First-principles data

Crystal & Symmetry & System & Method & Remark & Result \\
\hline
Ir2 Ni1 Ru2 & C2/c & - & r2SCAN meta-GGA & - & density of states at the Fermi energy 1.05 per eV per atom \\
K3 O8 V3 & P$\bar{3}$m1 & - & r2SCAN+U & - & pressure shift rate of the highest-frequency vibrational mode 5.3 cm-1/GPa; Grüneisen parameter of the highest-frequency mode 0.32; minimum mode Grüneisen parameter for frequencies at or above 50 cm-1 0.06; elastic bulk modulus 58 GPa \\
C1 Ga1 Mn2 Y1 & Cmcm & - & r2SCAN meta-GGA & - & bulk modulus 94 GPa \\
Ba2Cu2ThS5 & C2/m & electrons & HSE06 + SOC & - & Seebeck coefficient at 600 K and a carrier concentration of 1e+18 cm⁻³ -525 μV K⁻¹; Seebeck coefficient at 600 K and a carrier concentration of 1e+19 cm⁻³ -329 μV K⁻¹; Seebeck coefficient at 600 K and a carrier concentration of 1e+20 cm⁻³ -150 μV K⁻¹; Seebeck coefficient at 600 K and a carrier concentration of 1e+21 cm⁻³ -34 μV K⁻¹ \\
C1 Ga1 La2 Y1 & P4/mmm & - & r2SCAN meta-GGA & - & ħω_p 1.64 eV; rms Fermi velocity ⟨v_F²⟩^(1/2) 2.58 ×10⁵ m/s; product of resistivity and mean free path 51.9 ×10⁻¹⁶ Ω m²; lowest Drude plasma frequency 1.53 eV; maximum plasma frequency 1.70 eV; figure of merit ρλ along the optimal transport axis 50.4 ×10⁻¹⁶ Ω m² \\
Pd1 Rh4 Zr5 & P4/mmm & - & r2SCAN meta-GGA & - & elastic stiffness constant C$_{11}$ 186 GPa; elastic stiffness constant C$_{12}$ 175 GPa; elastic stiffness constant C$_{13}$ 143 GPa; elastic stiffness constant C$_{33}$ 230 GPa; elastic stiffness constant C$_{44}$ 37.7 GPa; elastic stiffness constant C$_{66}$ 40.2 GPa \\
matlockite-type BaFCl & - & +3.6% [001]/[110] shear strain & vdW-DF-cx & - & calculated VBM–CBM gap 5.79 eV \\
GeV2N4 & Fd-3m & double counting: fixed, bands: pbesol, kelvin: 600 & PBEsol+DMFT at 600 K with a fixed double counting & - & spectral weight on magnetic ions normalised to the total at the poorer edge of the DMFT energy gap, assigned 0 if there is no gap or a broad band sets it 0.00 % \\
barium titanium selenide & P3m1 & +3% [0001]/[11$\bar{2}$0] shear strain & DFT (PBEsol) & doubtful & static relative permittivity 25.2 \\
As6 Ir1 Ni1 & C2/m & - & r2SCAN meta-GGA & - & DOS at E$_F$ with SOC 0.38 per eV per atom \\
fcc scandium dihydride & - & - & r2SCAN meta-GGA & - & G 73 GPa; elastic modulus (E) 177 GPa \\
BaCoPuSe3 & Cmcm & - & r2SCAN+rVV10 & - & site-projected magnetic moment of Co -1.92 μB; site-projected magnetic moment of Pu 4.82 μB \\
Ir3 Pd1 Zr4 & Pm & - & r2SCAN meta-GGA & - & density of states at the Fermi energy 0.74 per eV per atom \\
β-Ga2O3 & C2/m & Al on Ga's site next to Sn on Ga's site & PBE0 & - & binding energy (Al$_{Ga}^{0}$ + Sn$_{Ga}^{+1}$ → (Al$_{Ga}$–Sn$_{Ga}$)$^{+1}$, positive if bound) 0.01 eV \\
As1 Er1 O1 Zn1 (102) & P4/nmm & - & r2SCAN+rVV10 & - & surface energy 0.96 J/m^2 \\
Al4 Ge1 O8 & C2/m & Ge$_{i}$ center & r2SCAN with HSE06 band edges & further charges may be stable & zero-phonon line for hole capture in charge state 0 3.61 eV; relaxation energy for hole capture in charge state 0 1.46 eV; average vibrational quantum for hole capture by a center of charge 0 60 meV; Huang–Rhys factor S (lower bound, hole capture, q = 0) 24.2; crossing-point barrier for nonradiative multiphonon hole capture by the center in charge state 0 0.80 eV; free-to-bound emission peak (radiative hole capture, initial q = 0) 2.16 eV \\
Ag2 Y13 & P$\bar{1}$ & - & r2SCAN meta-GGA & - & density of states at the Fermi energy 1.10 per eV per atom \\
K2 O12 Pt1 Te3 & R$\bar{3}$m & - & r2SCAN meta-GGA & - & B/G ratio 1.40; longitudinal sound velocity 6.43 km s⁻¹; transverse elastic wave velocity v$_t$ 3.89 km s⁻¹; v$_m$ 4.30 km s⁻¹; Debye temp. 529 K; minimum lattice thermal conductivity κ$_{min}$ 1.3 W/m·K \\
As1 Br3 F6 S1 & P2$_1$/c & - & r2SCAN+rVV10 & - & average Bader charge of As 3.26 e; average Bader charge of S 0.50 e; average Bader charge of Br 0.15 e; average Bader charge of F -0.70 e \\
La8Ge3SbTe4 & R-3m & 121Sb Mössbauer spectrum & r2SCAN+rVV10 & - & Sb Mössbauer shift δ (w.r.t. InSb) 1.13 mm/s; eQV_zz(Sb) -1.03 mm/s; principal EFG component V$_{zz}$ at the Sb site 2.34 ×10²¹ V/m²; Sb-site field-gradient asymmetry parameter 0.00 \\
Cs3La2PuSe6 & C2/m & - & r2SCAN+rVV10 & - & energy above the ground-state hull 3 meV atom⁻¹; E$_{coh}$ 4.56 eV atom⁻¹; mass per unit volume 5.50 g/cc; ΔE$_f$ with SOC -1.998 eV atom⁻¹ \\
rhombohedral BFO & R3c & neutral V$_{Fe}$ center, Fe-rich growth conditions & r2SCANh & - & ΔE$_f$ 6.81 eV \\
C$_6$H$_3$Cl$_3$ & C2/c & biaxial ε$_∥$ = -2.4%, (001) plane & r2SCAN+rVV10 & - & volume per atom 13.8 Å3/atom \\
Nd2O2Se & P-3m1 & - & r2SCAN meta-GGA & - & elastic stiffness constant C$_{11}$ 177 GPa; elastic stiffness constant C$_{12}$ 78.1 GPa; elastic stiffness constant C$_{13}$ 69.8 GPa; elastic stiffness constant C$_{33}$ 181 GPa; elastic stiffness constant C$_{44}$ 67.7 GPa; elastic stiffness constant C$_{14}$ -3.0 GPa \\
Ba4 Ge5 Si2 & P2/m & - & r2SCAN meta-GGA & - & mean interband ε″ (800–2500 nm) 27 \\
RbPrZnS3 & Cmcm & (010) surface & r2SCAN+rVV10 & - & surface energy 0.37 J/m^2 \\
As3 Cu1 O8 & C2/m & - & SevenNet-0 (machine-learned potential) & - & frequency of the lowest Γ-point optical mode (negative values denote imaginary frequencies) 59.14 cm^-1 \\
CuAuGa2S4 & I-4 & - & r2SCAN + SOC & The undoped crystal's own electrons and holes change the coefficient by 10 μV/K or more up to 10¹⁹ per cm³ at 900 K, and the second set's often at heavier doping and lower temperature too. Those values hang on the gap, and on giving electrons and holes the same relaxation time. r2SCAN usually makes a gap too narrow. HSE06 gives these bands a gap of 1.59 eV & Seebeck coefficient along a at zero doping and T = 600 K -524 μV K⁻¹; Seebeck coefficient along a at zero doping and T = 900 K -352 μV K⁻¹; intrinsic c-axis thermopower at 600 K -490 μV K⁻¹; intrinsic c-axis thermopower at 900 K -336 μV K⁻¹ \\
B2 Ni1 V2 & P4/mbm & - & r2SCAN meta-GGA & - & principal EFG component V$_{zz}$ at the V site 2.14 ×10²¹ V/m²; V-site field-gradient asymmetry parameter 0.75; V NQCC (absolute value) 2.69 MHz; max. NQR freq. (V) 0.542 MHz; principal EFG component V$_{zz}$ at the Ni site -1.81 ×10²¹ V/m²; Ni-site field-gradient asymmetry parameter 0.00 \\
åkermanite-type Ba$_2$MnGe$_2$O$_7$ & - & - & r2SCAN+U & - & elastic stiffness constant C$_{11}$ 121 GPa; elastic stiffness constant C$_{12}$ 66.5 GPa; elastic stiffness constant C$_{13}$ 54.4 GPa; elastic stiffness constant C$_{33}$ 114 GPa; elastic stiffness constant C$_{44}$ 31.3 GPa; elastic stiffness constant C$_{66}$ 35.9 GPa \\
Ca2 Mo1 O6 Ta1 & P2$_1$/c & - & r2SCAN+U & - & B/G ratio 1.96; longitudinal sound velocity 6.91 km s⁻¹; transverse elastic wave velocity v$_t$ 3.81 km s⁻¹; v$_m$ 4.25 km s⁻¹; Debye temp. 548 K; minimum lattice thermal conductivity κ$_{min}$ 1.5 W/m·K \\
Na2CeAcS4 & P2/m & - & r2SCAN+rVV10 & - & hole mass along the b-axis 23 m0 \\